First-principles data

At the r²SCAN+rVV10 level, Y3In3ZrSe8 (R-3m) shows a cell volume per atom of 28.8 A^3/atom.